Calculated properties

- LiSr2TaN3F [Pbca]: r²SCAN E(VB) − E(VB−1) 0.00 eV
- C18H24I2 [P-1]: r2SCAN+rVV10 E(VB) − E(VB−1) 0.24 eV
- ordered Cs0.5K0.5GaH4 [R-3]: r²SCAN E(VB) − E(VB−1) 0.00 eV
- CaZn2TeO6 [R3]: r²SCAN E(VB) − E(VB−1) 0.00 eV
- Ba4Sb4Se11 [Pnnm]: r2SCAN+rVV10 E(VB) − E(VB−1) 0.00 eV
- TlYIn2Br6 [R3]: r2SCAN+rVV10 E(VB) − E(VB−1) 0.11 eV
- NASICON-type CaHf4(PO4)6: r²SCAN E(VB) − E(VB−1) 0.01 eV
- Ba2CdS2F2 [P-4m2]: r²SCAN E(VB) − E(VB−1) 0.00 eV
- BaCuO2Br [Cmcm]: r²SCAN E(VB) − E(VB−1) 0.01 eV
- Fr2TaOCl5 [I4mm]: r2SCAN+rVV10 E(VB) − E(VB−1) 0.00 eV
- HfP2S8 [P-4n2]: r2SCAN+rVV10 E(VB) − E(VB−1) 0.00 eV
- C13H14N3O4P [C2]: r2SCAN+rVV10 E(VB) − E(VB−1) 0.00 eV
- K6BaI8 [Fm-3m]: r2SCAN+rVV10 E(VB) − E(VB−1) 0.00 eV
- MoSi2-type OsAl2: r²SCAN E(VB) − E(VB−1) 2.40 eV
- Ba2Mg3F10 [C2/m]: r²SCAN E(VB) − E(VB−1) 0.00 eV
- NaTl2IrF6 [Fm-3m]: r²SCAN E(VB) − E(VB−1) 0.00 eV
- ordered Rb0.5Li0.5PbBr3 [R3]: r2SCAN+rVV10 E(VB) − E(VB−1) 0.81 eV
- PbP2O7 [P2_1]: r²SCAN E(VB) − E(VB−1) 0.00 eV
- In2ZrBr4Cl2 [C2/m]: r2SCAN+rVV10 E(VB) − E(VB−1) 0.26 eV
- C19H24Cl2N2O9 [P1]: r2SCAN+rVV10 E(VB) − E(VB−1) 0.04 eV
- sodium chlorate [P2_13]: r²SCAN E(VB) − E(VB−1) 0.00 eV
- Ba3Sn4P6 [P2_1/m]: r2SCAN+rVV10 E(VB) − E(VB−1) 0.05 eV
- Y2HfO5 [C2/c]: r²SCAN E(VB) − E(VB−1) 0.00 eV
- KBaCoH6 [F-43m]: r²SCAN E(VB) − E(VB−1) 0.00 eV
- Na2SrPbCl6 [R3]: r2SCAN+rVV10 E(VB) − E(VB−1) 0.65 eV
- LaY15O24 [C2]: r²SCAN E(VB) − E(VB−1) 0.00 eV
- C11H11Br2N2Sb [P21/m]: r2SCAN+rVV10 E(VB) − E(VB−1) 0.00 eV
- calcium molybdenum oxide [C2/m]: r²SCAN E(VB) − E(VB−1) 0.00 eV
- C16H15N3O6 [P1]: r2SCAN+rVV10 E(VB) − E(VB−1) 0.54 eV
- KScH2As2O8 [C2/c]: r²SCAN E(VB) − E(VB−1) 0.00 eV
- zinc-blende beryllium selenide [F-43m]: r²SCAN E(VB) − E(VB−1) 0.00 eV
- Rb2SnSeS2 [C2/m]: r2SCAN+rVV10 E(VB) − E(VB−1) 0.09 eV